DFT results

BaAgP in P63/mmc by r²SCAN -> 298.15 K entropy 122.40 J/(mol K)
trigonal InSiCN in P3m1 by r²SCAN -> 298.15 K entropy 59.92 J/(mol K)